formula	space group	functional	result
Pu₂ONBr	C2/m	r²SCAN	cohesive energy per atom 5.42 eV per atom; volumetric mass density 9.65 g/cm³; ΔHf (incl. SOC) -2.306 eV per atom
Be₂NpI₈ (beryllium neptunium iodide)	C2/m	r2SCAN+rVV10	cohesive energy per atom 3.01 eV per atom; volumetric mass density 5.05 g/cm³; ΔHf (incl. SOC) -0.785 eV per atom
CsK₂H₆N₃	Cm	AFQMC	cohesive energy per atom 2.979 eV per atom
SbI5Cl6	P-1	r2SCAN+rVV10	cohesive energy per atom 2.00 eV per atom; volumetric mass density 3.78 g/cm³; ΔHf (incl. SOC) -0.504 eV per atom
YCo₃O₆ (yttrium cobalt oxide)	C2/m	r²SCAN	cohesive energy per atom 5.50 eV per atom; volumetric mass density 5.60 g/cm³
Cs₂PaSnTe₄ (cesium protactinium tin telluride)	P2/m	r2SCAN+rVV10	cohesive energy per atom 3.76 eV per atom; volumetric mass density 5.77 g/cm³; ΔHf (incl. SOC) -1.014 eV per atom
AlTa₄Te₄Se₄	F4̄3m	r2SCAN+rVV10	cohesive energy per atom 5.16 eV per atom; volumetric mass density 8.06 g/cm³; ΔHf (incl. SOC) -0.698 eV per atom
SnGeSTe	Cm	AFQMC	cohesive energy per atom 3.468 eV per atom
Pu₂PON	P3m1	r²SCAN	cohesive energy per atom 5.56 eV per atom; volumetric mass density 10.84 g/cm³; ΔHf (incl. SOC) -2.102 eV per atom
CsSbS₂	R3m	AFQMC	cohesive energy per atom 3.153 eV per atom
BaSr4Ca	P4/mmm	r²SCAN	cohesive energy per atom 1.86 eV per atom; volumetric mass density 2.65 g/cm³
NaH2I3	Cmc21	r2SCAN+rVV10	cohesive energy per atom 2.14 eV per atom; volumetric mass density 3.63 g/cm³; ΔHf (incl. SOC) -0.437 eV per atom
TlPuSiS₄	P1̄	r2SCAN+rVV10	cohesive energy per atom 4.57 eV per atom; volumetric mass density 5.82 g/cm³; ΔHf (incl. SOC) -1.219 eV per atom
Mg₂GaSbN₄	Pmn2₁	r²SCAN	cohesive energy per atom 4.06 eV per atom; volumetric mass density 4.79 g/cm³; ΔHf (incl. SOC) -0.558 eV per atom
Ba3Ca	Fm-3m	r²SCAN	cohesive energy per atom 2.02 eV per atom; volumetric mass density 3.18 g/cm³
Cs₂Rh₂NpS₆ (cesium rhodium neptunium sulfide)	C2/m	r2SCAN+rVV10	cohesive energy per atom 4.54 eV per atom; volumetric mass density 5.43 g/cm³; ΔHf (incl. SOC) -1.213 eV per atom
K₃Pa₂NpN₆ (potassium protactinium neptunium nitride)	C2/m	r²SCAN	cohesive energy per atom 5.32 eV per atom; volumetric mass density 7.06 g/cm³; ΔHf (incl. SOC) -1.317 eV per atom